DFT results

gamma-InSe [R3m]
functional: PBE+D3(BJ)
conventional cell volume (hexagonal axes, 12 atoms): 351.9 Å³